DFT results

CaCu2Ga2 (I4/mmm); r2SCAN; spectral width of the hyperbolic regime: 0.00 eV; mean interband ε″ (800–2500 nm): 25
Ca₂Pt₄Zn₃Ge (#115); r2SCAN; spectral width of the hyperbolic regime: 0.00 eV; mean interband ε″ (800–2500 nm): 41
Pd₅AuGa₆ (#65); r2SCAN; spectral width of the hyperbolic regime: 0.00 eV; mean interband ε″ (800–2500 nm): 24
Pt2AgAu (P4mm); r2SCAN; spectral width of the hyperbolic regime: 0.00 eV; mean interband ε″ (800–2500 nm): 44
BaAg₂Ga₂ (#139); r2SCAN; spectral width of the hyperbolic regime: 0.00 eV; mean interband ε″ (800–2500 nm): 29
LaAg₂Zn₅ (#71); r2SCAN; spectral width of the hyperbolic regime: 0.00 eV; mean interband ε″ (800–2500 nm): 44
Ag₂AuZn₆ (#12); r2SCAN; spectral width of the hyperbolic regime: 0.00 eV; mean interband ε″ (800–2500 nm): 30
SrMgIn (P4/nmm); r2SCAN; spectral width of the hyperbolic regime: 0.06 eV; mean interband ε″ (800–2500 nm): 17
MgAg₂Bi (#123); r2SCAN; spectral width of the hyperbolic regime: 0.00 eV; mean interband ε″ (800–2500 nm): 26
La₄Pd₃Sb₈ (#115); r2SCAN+rVV10; spectral width of the hyperbolic regime: 0.00 eV; mean interband ε″ (800–2500 nm): 32
Ba₂Pd₃AuGe₄ (#115); r2SCAN; spectral width of the hyperbolic regime: 0.00 eV; mean interband ε″ (800–2500 nm): 35
Mg₆AuIn (#187); r2SCAN; spectral width of the hyperbolic regime: 0.00 eV; mean interband ε″ (800–2500 nm): 68
BaRuAgP (P4/nmm); r2SCAN; spectral width of the hyperbolic regime: 0.00 eV; mean interband ε″ (800–2500 nm): 23
Ba₂Pd₄SnBi₃ (#115); r2SCAN+rVV10; spectral width of the hyperbolic regime: 0.00 eV; mean interband ε″ (800–2500 nm): 29
SrYPt₄Si₄ (#99); r2SCAN; spectral width of the hyperbolic regime: 0.00 eV; mean interband ε″ (800–2500 nm): 36
Ca₅YMg₆ (#71); r2SCAN; spectral width of the hyperbolic regime: 0.00 eV; mean interband ε″ (800–2500 nm): 17